DFT results

Formula; Symmetry; System; Theory; DMFT plasma frequency from the optical conductivity below 0.5 eV [eV]
intermetallic Fe8Co2Ga; C2/m; -; r²SCAN+DMFT at 600 K with a fixed double counting, paramagnetic, from the conductivity under 0.5 eV; 4.78
GaTi4N3 (gallium titanium nitride); P63/mmc; double counting: following, bands: r2scan, kelvin: 600, wavelength: 5000; r²SCAN+DMFT at 600 K with no U on the anions, paramagnetic, from the conductivity under 0.5 eV; 3.54